Formula & Symmetry & Functional & Result \\
\hline
Pb$_3$SnI$_2$Br$_6$ & No. 12 & r2SCAN+rVV10 & Sn-site V$_{zz}$ -2.56 ×10²¹ V/m²; Sn-site field-gradient asymmetry parameter 0.49; I-site V$_{zz}$ 25.0 ×10²¹ V/m²; I-site field-gradient asymmetry parameter 0.95; magnitude of the I quadrupole coupling constant 416 MHz; highest nuclear quadrupole resonance frequency of iodine 111 MHz \\
Sr3Ga2S6 & C2/c & r²SCAN & Ga-site V$_{zz}$ -5.29 ×10²¹ V/m²; Ga-site field-gradient asymmetry parameter 0.98; magnitude of the Ga quadrupole coupling constant 21.9 MHz; highest nuclear quadrupole resonance frequency of gallium 12.6 MHz \\